DFT results

Crystal  Symmetry  Method  Result
BiSb7Te12  C2/m  HSE06+D3  unit cell volume 2448 Å³; number of atoms in the cell 80
antimony selenobromide  Cmc21  r²SCAN+D3(BJ)  unit cell volume 359.1 Å³; number of atoms in the cell 12; volume per atom 29.93 Å³
SbScSeTe2  R3m  PBE+D3(BJ)  unit cell volume (hexagonal axes) 416.1 Å³; number of formula units Z 3
PbGe7  Pmm2  MACE-MPA-0 (machine-learned potential)  unit cell volume 406.8 Å³; number of atoms in the cell 16
As2SbTe2S  P-3m1  r²SCAN  unit cell volume 150.0 Å³; number of atoms in the cell 6
In3Pd2  P-3m1  TM  unit cell volume (Z = 1) 98.23 Å³; volume per atom 19.65 Å³
NbSc2B6  P6/mmm  r²SCAN  unit cell volume 86.82 Å³; number of atoms in the cell 9; volume per atom 9.646 Å³
TiLi3NaO4  Fmm2  r²SCANh  unit cell volume 393.1 Å³; number of formula units Z 4
PbBi2ZnO6  R3  MACE-MPA-0 (machine-learned potential)  unit cell volume (hexagonal axes, 30 atoms) 440.4 Å³
inverse spinel zinc orthostannate  Imma  r²SCAN  unit cell volume (Z = 4) 324.2 Å³; volume per atom 11.58 Å³
CuC4NH3I  P-1  MACE-MPA-0+D3(BJ) (machine-learned potential)  unit cell volume 269.1 Å³; number of atoms in the cell 20
TiLaNO2  Pmma  MACE-MPA-0 (machine-learned potential)  unit cell volume (Z = 2) 124.8 Å³